Computed values

1. BaHg (Pm-3m): DFT-PBE unit cell volume 74.32 Å³, number of atoms in the cell 2
2. CsAu2Cl2I (P21/m): r2SCAN+SOC unit cell volume 381.7 Å³, number of formula units Z 2
3. AgCuSnBi (P3m1): PET-OMat-S (machine-learned potential) unit cell volume (Z = 1) 92.61 Å³
4. Ba2GaTaO6 (Fm-3m): hybrid DFT (HSE06) unit cell volume (Z = 4) 521.3 Å³